Simulation summary

compound & space group & theory & result \\
\hline
Co$_{2}$Rh & P4/nmm, No. 129 & SevenNet-l3i5 (machine-learned potential) & volume of the conventional unit cell (6 atoms) 71.13 Å³; volume per atom 11.85 Å³ \\
ordered Si$_{0.75}$Ge$_{0.25}$ & P-4m2, No. 115 & GFN1-xTB (tight binding) & unit-cell volume 90.20 Å³; number of atoms in the cell 4 \\
Te$_{2}$V & P6$_{3}$mc, No. 186 & rev-vdW-DF2 & unit cell volume (6 atoms) 150.9 Å³ \\
GeO$_{7}$W$_{2}$ & C2/c, No. 15 & r²SCAN+U+rVV10 & unit-cell volume 430.4 Å³; number of formula units Z 4; volume per atom 10.76 Å³ \\
BaF$_{6}$Ge & R-3m, No. 166 & r²SCAN & volume of the unit cell (hexagonal axes) 331.7 Å³; number of atoms in the cell 24 \\
BiLiMg & F-43m, No. 216 & PBEsol+SOC & volume of the unit cell 275.0 Å³; number of formula units Z 4; volume per atom 22.92 Å³ \\
CdBe2HgTe4 & I-4 & GGA-PBEsol & unit cell volume 438.7 Å³; number of formula units Z 2 \\
SrCa6O(PO4)4 & R-3m & r²SCAN & cell volume V (hexagonal axes, Z = 3) 1073 Å³ \\
AgMg$_{3}$Zn$_{2}$ & Amm2, No. 38 & vdW-DF3-opt2 & unit cell volume 211.3 Å³; number of formula units Z 2; volume per atom 17.61 Å³ \\
Na2Pd3Ni3Ge4 & P6/mmm & PET-OMat-S (machine-learned potential) & cell volume V (12 atoms) 198.8 Å³; volume per atom 16.57 Å³ \\
Ga$_{2}$S$_{3}$TeTl$_{2}$ & Pm, No. 6 & r²SCAN & unit cell volume 207.5 Å³; number of atoms in the cell 8 \\
OSeZn$_{2}$ & P-4m2, No. 115 & HISS & unit cell volume (Z = 2) 130.6 Å³ \\